FeSi (100) (P2$_{1}$3) on B$_{4}$C (010) (Cm); r2SCAN+rVV10 with HSE06 band edges; valence band lineup (FeSi measured from B$_{4}$C): 0.89 eV; conduction band lineup (FeSi measured from B$_{4}$C): -1.44 eV